Crystal, Symmetry, Method, Shear modulus [GPa], Young's modulus [GPa], Poisson ratio, Density [g/cm³], Hydrostatic bulk modulus [GPa], Universal anisotropy index
SrSn3Se4, "Cmmm, #65", r2SCAN+rVV10, 28.4, 72.3, 0.27, 5.63, 53.1, 2.4